Computed values

Y6AlS3 [P21/m, no. 11] by r2SCAN+rVV10 => rms Fermi velocity ⟨v_F²⟩^(1/2) 2.17 ×10⁵ m/s, maximum plasma energy ħω_p 2.20 eV